Simulation summary

Compound	Symmetry	Method	Result
ScCu4Au	F-43m, no. 216	PBEsol	unit cell volume 324.0 Å³; number of atoms in the cell 24; volume per atom 13.50 Å³
TaRuCo	P63/mmc, no. 194	PET-OMat-S (machine-learned potential)	unit cell volume 83.38 Å³; number of formula units Z 2; volume per atom 13.90 Å³
Sn3GeO8	Pmmm	r2SCAN	unit cell volume 137.0 Å³; number of atoms in the cell 12
CaMg2Sb2	P-3m1, no. 164	WC	unit cell volume (Z = 1) 138.8 Å³; volume per atom 27.76 Å³
Sc4Se3S	Pm-3m	r2SCAN-L	unit cell volume 157.6 Å³; number of formula units Z 1
Al5BN6	P3m1	PBEsol	unit cell volume (12 atoms) 117.0 Å³
orthorhombic BeSiN2	Pna21, no. 33	r2SCANh	unit cell volume 132.5 Å³; number of formula units Z 4; volume per atom 8.280 Å³
Pb2TiSnO6	R3m, no. 160	MACE-MPA-0 (machine-learned potential)	unit cell volume (hexagonal axes) 405.9 Å³; number of atoms in the cell 30
CdHgSeTe	R3m, no. 160	Stillinger-Weber (force field)	unit cell volume (hexagonal axes) 368.0 Å³; number of formula units Z 3; volume per atom 30.67 Å³
LiCu2AgZrSe4	P-42m, no. 111	PBEsol	unit cell volume 200.0 Å³; number of formula units Z 1
Ti2CoGa	P4/mmm	r2SCAN+rVV10	unit cell volume (4 atoms) 56.11 Å³
InAl2PSb2	P3m1	LDA	unit cell volume (6 atoms) 163.7 Å³
Ga5AsSb4	P4/mmm, no. 123	LDA	unit cell volume 210.1 Å³; number of formula units Z 1
LuZrZn6	P-6m2, no. 187	r2SCAN+D3(BJ)-ATM	unit cell volume 130.7 Å³; number of formula units Z 1
rock salt ScS	-	r2SCAN+SOC	unit cell volume (8 atoms) 141.4 Å³
Hf2FeIn	P4/mmm, no. 123	MACE-MPA-0 (machine-learned potential)	unit cell volume 74.40 Å³; number of atoms in the cell 4